Simulation summary

Q: What does r2SCAN meta-GGA give for monoclinic SrSn3S4 (space group Pm)?
A: The density is 4.65 g/cc, the formation energy ΔEcp relative to the most competing phases is 36 meV per atom and the atomisation energy per atom is 3.85 eV per atom.

Task: estimate the r2SCAN+rVV10 result for amorphous Si21Se21S58 (remark: a learned potential made the glass).
Answer: density 2.379 g/cc, Young's modulus E 9.127 GPa, average number of nearest neighbors per atom 2.420, average bond length 2.167 angstrom and per-atom formation energy -0.344 eV per atom

Task: estimate the r2SCAN meta-GGA result for BiAsO4 (space group C2/c).
Answer: density 8.46 g/cc, formation energy ΔEcp relative to the most competing phases 139 meV per atom and atomisation energy per atom 4.01 eV per atom
Experiment gives BiAsO4 (rooseveltite, monazite type, P21/c) a density of 6.86 g/cm³.

Q: What does r2SCAN meta-GGA give for TiMnRhSn (space group F-43m)?
A: The density is 8.54 g/cc.

Q: What does r2SCAN meta-GGA give for tetragonal CuIn3As2Se2 (space group P-4m2)?
A: The density is 5.592 g/cc, the mean nearest-neighbour distance is 2.559 angstrom, the lattice parameter along the a axis is 4.247 angstrom, the cell parameter along the c axis is 11.78 angstrom and the mean distance d_avg of the 4 nearest atoms from the In site is 2.634 angstrom.

Q: What does a learned potential give for amorphous Ge9Si9As33Se9.3S39.7?
A: The density is 3.083 g/cc, the number density is 34.473 atoms/nm³ and the average number of nearest neighbors per atom is 2.695.

Q: What does r2SCAN+rVV10 give for TlAlAs2 (space group P-4m2)?
A: The density is 6.07 g/cc, the formation energy ΔEcp relative to the most competing phases is 81 meV per atom and the atomisation energy per atom is 3.29 eV per atom.

Task: estimate the r2SCAN+rVV10 result for CoInTe2 (space group C2).
Answer: density 5.93 g/cc, formation energy ΔEcp relative to the most competing phases 128 meV per atom and atomisation energy per atom 3.31 eV per atom

Q: What does r2SCAN+rVV10 give for monoclinic PbS3 (space group P21/m)?
A: The density is 4.95 g/cc, the formation energy ΔEcp relative to the most competing phases is 84 meV per atom and the atomisation energy per atom is 3.33 eV per atom.

Q: What does r2SCAN meta-GGA give for tetragonal TbCo9Si2 (space group I41/amd)?
A: The density is 8.45 g/cc.

Task: estimate the r2SCAN+rVV10 result for tetragonal Ag4TiSe4 (space group I-42m).
Answer: density 6.04 g/cc

Task: estimate the r2SCAN meta-GGA result for tau-boride Ti3Co20B6.
Answer: density 8.05 g/cc, atomisation energy per atom 5.29 eV per atom and N(EF) 0.58 per eV per atom